Computed values

Ba3CaPt2O9 [C2/c, monoclinic]
functional: r2SCAN
μ0M: 0.10 T
Fermi-level spin polarization: -96 %

CeHf3O8 [P-1], Ce vacancy
functional: r2SCAN with HSE06 band edges
number of unpaired electrons per defect of charge +3: 1
number of unpaired electrons per defect of charge +2: 0.00
number of unpaired electrons per defect of charge +1: 1
number of unpaired electrons per defect of charge 0: 0.00
number of unpaired electrons per defect of charge -1: 1

Sc5Bi3 [Pnma, orthorhombic]
functional: r2SCAN
remark: metallic, and in good metals electrons carry most of the heat
B/G ratio: 1.90
vl: 4.04 km s⁻¹
transverse speed of sound: 2.24 km s⁻¹
Debye sound velocity vD: 2.50 km s⁻¹
θ_Debye: 255 K
glass limit of κ_lat: 0.56 W/(m·K)

Y6N5 [C2/m]
functional: Meep, on r2SCAN
contrast for dense lines and spaces on the mask: 100 %
mask ΔBF between two pitches: 11.6 nm

V4W5Mo4 [C2/m]
functional: r2SCAN
Fermi-level DOS including spin-orbit effects: 0.47 per eV per atom

hexagonal Al5C3N(0001) covered by rhombohedral PdCoO2(0001)
functional: r2SCAN+rVV10
shortest distance across the interface: 2.30 Å
interface dipole Δ: 1.14 eV

CaMnF6 [R-3, rhombohedral], +1.5% isotropic strain within the (0001) plane
functional: HSE06
maximum local spin moment: 2.644 μB

Zr2W3TiC6 [P4mm, tetragonal], -1% isotropic strain within the (100) plane
functional: r2SCAN
near-Fermi-level density of states (DOS, window half-width ≈ 0.4 eV): 0.379 states/eV per atom
total energy per atom referenced to zero strain: 4.025 meV atom⁻¹
direction-averaged in-plane stress σip (positive for tension): -5.631 GPa

Mg8Ga3Ge2 [Cmmm]
functional: r2SCAN
optical absorption per unit volume of a small spherical particle in water between 400 and 700 nm: 9.2 μm²/μm³
optical absorption per unit volume of a small spherical particle in water between 700 and 1350 nm: 4.2 μm²/μm³

ScAg6Zn8 [R-3, rhombohedral]
functional: r2SCAN
mean atoms-in-molecules (AIM) charge on Sc: 1.58 e
mean atoms-in-molecules (AIM) charge on Ag: -0.30 e
mean atoms-in-molecules (AIM) charge on Zn: 0.03 e

Ag2Mg3(AsO4)3 [C2/c]
functional: r2SCAN
formation energy per atom: -1.75 eV/atom

La3CuSnS7 [P63], at 300 K
functional: r2SCAN
κL ∥ a (within one 100 nm grain): 1.1 W/(m·K)
lattice contribution to the thermal conductivity along b within one grain of size 100 nm: 1.1 W/(m·K)
c-axis lattice thermal conductivity of a single 100 nm grain: 1.4 W/(m·K)

amorphous Fe75Ta16W9
functional: r2SCAN
remark: a learned potential made the glass
specific heat capacity in the harmonic approximation at 500 K: 0.278 J g⁻¹ K⁻¹
specific heat capacity in the harmonic approximation at 600 K: 0.280 J g⁻¹ K⁻¹

copper selenate [C2/c, monoclinic], at a temperature of 300 K
functional: r2SCAN
median group speed of heat-carrying modes in the direction of best heat conduction: 2.4 km s⁻¹
median relaxation time τ of the heat carriers in the direction of maximum thermal conductivity: 12 ps

YZrPd2 [P4/mmm, tetragonal]
functional: r2SCAN
ε′(633 nm): -5.2
imaginary dielectric function ε2(633 nm): 13

CdZnTeSe [R3m, rhombohedral], p-type carriers
functional: r2SCAN+SOC
S (300 K, doping 1e+18 cm⁻³): 379 uV/K
S (300 K, doping 1e+19 cm⁻³): 197 uV/K
S (300 K, doping 1e+20 cm⁻³): 90 uV/K
S (300 K, doping 1e+21 cm⁻³): 29 uV/K

TbZnSn2 [P4/nmm, tetragonal]
functional: r2SCAN
mean atoms-in-molecules (AIM) charge on Tb: 1.42 e
mean atoms-in-molecules (AIM) charge on Zn: -0.18 e
mean atoms-in-molecules (AIM) charge on Sn: -0.62 e

Hf6CrSb2 [P-62m]
functional: r2SCAN
μ_Cr: 2.36 μB

NiPt [Cm, monoclinic]
functional: r2SCAN
plasma energy: 5.55 eV
RMS Fermi velocity: 4.63 ×10⁵ m/s
product of resistivity and mean free path: 9.13 ×10⁻¹⁶ Ω m²
lowest Drude plasma frequency: 4.45 eV
largest principal plasma frequency: 6.55 eV
ρ0λ along the best axis: 6.44 ×10⁻¹⁶ Ω m²

Y2PdAuAl4 [Amm2]
functional: HSE06
calculated band-gap energy: 0.00 eV

TiSnS4 [P3m1]
functional: HLE16
remark: doubtful
average high-frequency dielectric constant: 10.70
long-wavelength index of refraction (isotropic average): 3.271

Nd3B2N4 [Immm, orthorhombic]
functional: r2SCAN
Fermi-level DOS projected onto Nd 5d orbitals (per eV per Nd atom): 0.21
Fermi-level DOS projected onto B 2p orbitals (per eV per B atom): 0.066
Fermi-level DOS projected onto N 2p orbitals (per eV per N atom): 0.043

NaIn3P2Te2 [P-4m2], -2% biaxial strain in the (001) plane
functional: r2SCAN
min. optical phonon freq. at Γ (imag. as negative): 22.75 cm⁻¹

Sc2Cd3Si [Pmc21, orthorhombic]
functional: r2SCAN
bulk modulus B0: 75 GPa

CsZnP3O9 [R3, rhombohedral]
functional: r2SCAN
average volume per atom: 16.3 Å³/atom

(100) Mn4Co3Ni surface [I4/mmm, tetragonal], film 4.0 angstroms in thickness
functional: HSE06
near-Fermi-level density of states (DOS, window half-width ≈ 0.2 eV): 0.172 states/eV per atom
maximum local spin moment: 3.959 μB

C10H7NO2 [P-1, triclinic]
functional: r2SCAN+rVV10
formation energy per atom: -0.13 eV/atom

Mg4IrPtAl2 [P-6m2, hexagonal], -1% isotropic strain within the (0001) plane
functional: SCAN+rVV10
average volume per atom: 16.9 Å³/atom

V3Ru [Cmcm, orthorhombic], Ta_V defect (site 1 of 2), 8.33% Ta substitution
functional: HSE06
near-Fermi-level density of states (DOS, window half-width ≈ 0.4 eV): 0.480 states/eV per atom

V2MoMn3B4 [Amm2, orthorhombic]
functional: r2SCAN
mean atoms-in-molecules (AIM) charge on V: 1.16 e
mean atoms-in-molecules (AIM) charge on Mo: 0.63 e
mean atoms-in-molecules (AIM) charge on Mn: 0.39 e
mean atoms-in-molecules (AIM) charge on B: -1.03 e

CuAuAl [C2/m, monoclinic]
functional: r2SCAN
interband imaginary permittivity ε″ at 0.5 eV: 54
interband imaginary permittivity ε″ at 0.75 eV: 48
interband imaginary permittivity ε″ at 1 eV: 44
interband imaginary permittivity ε″ at 1.25 eV: 30
interband imaginary permittivity ε″ at 1.5 eV: 20
interband imaginary permittivity ε″ at 2 eV: 11

Pd6CuZn5 [Cmmm]
functional: r2SCAN
interband imaginary permittivity ε″ at 3 eV: 9.2
interband imaginary permittivity ε″ at 5 eV: 5.8